Simulation summary

r2SCAN+U gives monoclinic GeV3O9 (Cc) a volume of 13 Å³ per atom.

r2SCAN+rVV10 gives PbCeBr6 (R-3) an ab-plane hole mass of 3.0 mₑ and a hole mass parallel to the c-axis of 2.2 mₑ.

r2SCAN+rVV10 shifted to the HSE06 gap gives K2PmDySe4 (P2/m) a refractive index along c* at a wavelength of 589 nm of 2.32, a refractive index for 589 nm light polarised parallel to the b-axis of 2.51 and a refractive index n along [100] at λ = 589 nm of 2.51.

Stillinger-Weber (force field) predicts that orthorhombic HgZn3SeTe3 (Amm2) has a volume of 28 Å³ per atom.

DFT-PBEsol predicts that orthorhombic La2YNi (Pnma) has an a-axis length of 6.932 angstrom, a lattice parameter b of 10.03 angstrom, a c-axis lattice parameter of 6.288 angstrom, a crystal density of 6.463 g/cm³, a ⟨dNN⟩ of 2.804 angstrom and a shortest nearest-neighbor distance of 2.804 angstrom.

HSE06 + SOC predicts that Si0.625Ge0.3125Sn0.0625/Si1−xGex (x = 0.75) (substrate: Si0.25Ge0.75(001)) has an electron barrier from Si0.625Ge0.3125Sn0.0625 into Si0.25Ge0.75 of 0.288 eV, a hole barrier from Si0.625Ge0.3125Sn0.0625 into Si0.25Ge0.75 of -0.194 eV, a calculated bandgap of Si0.625Ge0.3125Sn0.0625 of 0.831 eV and a calculated bandgap of Si0.25Ge0.75 of 0.925 eV.

r2SCAN+rVV10 gives monoclinic Cs2Sc2PaS6 (C2/m) a volume of 29 Å³ per atom.

Meep, on r2SCAN with the gap of HSE06 predicts that Mg2PdH4 (C2/c) has an ER of the wire-grid polarizer (WGP) at 193 nm of 18.2 dB and a 193 nm transmittance as a wire-grid polarizer of 27 %.